First-principles data

At the GGA-PBE level, YMnO3 [R3] (remark: not the ground state) shows a net magnetic moment of 1.0 μB per formula unit.

At the r2SCAN+rVV10 level, SeS7 [P1] shows a net magnetic moment of 0.00 μB per formula unit.

At the r²SCAN level, Fe2Ni2Tl [R-3m, rhombohedral] (remark: another spin order may be lower) shows a net magnetic moment of 7.03 μB per formula unit.

At the r2SCAN+rVV10 level, orthorhombic indium(II) sulfide shows a net magnetic moment of 0.00 μB per formula unit.

According to r2SCAN+U+rVV10, KNiPdBr6 [C2, monoclinic] has a net magnetic moment of 0.00 μB per formula unit.

According to GGA-PBEsol, alpha-Ta5Si3 [I4/mcm] has a net magnetic moment of 0.00 μB per formula unit.

According to GGA-PBE, Co2NiCu [P-6m2, hexagonal] (remark: another spin order may be lower) has a net magnetic moment of 3.95 μB per formula unit.

According to GGA-PBEsol, ScRhCoCd [Imm2, orthorhombic] has a net magnetic moment of 0.30 μB per formula unit.

According to r2SCAN+U, MnB2O4 [I422, tetragonal] has a net magnetic moment of 0.00 μB per formula unit.

At the r²SCAN level, RuTaO4 [Cmmm] shows a net magnetic moment of 0.99 μB per formula unit.

According to r²SCAN, Co3S8 [R-3] has a net magnetic moment of 1.00 μB per formula unit.

At the r2SCAN+U+rVV10 level, ZrMoBr2Cl6 [P2] shows a net magnetic moment of 0.00 μB per formula unit.

At the r2SCAN+rVV10 level, HgHfSe2 [R-3m, rhombohedral] shows a net magnetic moment of 0.00 μB per formula unit.

According to SCAN+rVV10, PuO2 [I41/amd] (remark: another spin order may be lower) has a net magnetic moment of 4.00 μB per formula unit.

At the r2SCAN+U level, LiFe5O8 [P4332] (remark: the magnetic order is undecided) shows a net magnetic moment of 5.00 μB per formula unit.

At the HSE level, SiTeS [P2_1/c, monoclinic] shows a net magnetic moment of 0.00 μB per formula unit.